[MACE-MPA-0 (machine-learned potential)] barium calcium titanium oxide (BaCaTi2O6) (Imm2): unit cell volume = 256.0 Å³, number of formula units Z = 2
[rVV10] TeSe2 (C2) (remark: doubtful: it relaxed to a cell whose proportions differ from the given one's by over 8%): unit cell volume = 176.4 Å³, number of formula units Z = 2
[GGA-PBEsol] niobium vanadium carbide (Nb2V2C3) (C2/m): unit cell volume (14 atoms) = 156.5 Å³
[MACE-MPA-0 (machine-learned potential)] zirconium niobium iron phosphide (ZrNbFe2P2) (Pmn2_1): unit cell volume (Z = 2) = 160.6 Å³
[PBE+U] rubidium chromium molybdenum oxide (RbCrMo2O8) (P-3): unit cell volume (Z = 1) = 219.5 Å³, volume per atom = 18.29 Å³
[GGA-PBEsol] Ca2Mg3InZn4 (C222): unit cell volume (20 atoms) = 434.9 Å³, volume per atom = 21.75 Å³
[HSE] Hf-Ru-Pd compound Hf8Ru3Pd (P4/mmm): unit cell volume = 225.6 Å³, number of formula units Z = 1, volume per atom = 18.80 Å³
[r²SCAN] Nb-V-Ni compound NbV3Ni8 (Immm): unit cell volume = 281.4 Å³, number of atoms in the cell = 24, volume per atom = 11.73 Å³
[r²SCAN] CsK2Br3 (I4/mmm): unit cell volume = 493.3 Å³, number of formula units Z = 2
[DFT-LDA] cristobalite-type BPO4 (I-4): unit cell volume (Z = 2) = 121.7 Å³
[SevenNet-0+D3(BJ) (machine-learned potential)] C4H6N2S2Sn (Pmmn): unit cell volume (30 atoms) = 389.9 Å³, volume per atom = 13.00 Å³
[r2SCAN+rVV10] Li4MnTiTa3S9 (R3m): unit cell volume (hexagonal axes, Z = 3) = 859.1 Å³
[HISS] Zr-Fe-Pd compound ZrFe4Pd (F-43m): unit cell volume = 350.1 Å³, number of atoms in the cell = 24
[r²SCAN] GdCu8Cd3AlSn3Se4S12 (Pm): unit cell volume = 692.2 Å³, number of atoms in the cell = 32
[r2SCAN+rVV10] Li2HfTeO6 (R3): unit cell volume (hexagonal axes, 30 atoms) = 314.7 Å³, volume per atom = 10.49 Å³
[MACE-MPA-0 (machine-learned potential)] LaAuInGe2 (I-4m2): unit cell volume = 227.1 Å³, number of formula units Z = 2